DFT results

Formula, Space group, Functional, ΔE_F* (HSE06+D4) [eV]
orthorhombic barium cadmium oxide BaCdO₂(001) surface, No. 62, the study of adsorption in HSE06+D4 (starting from r²SCAN's structures), 0.448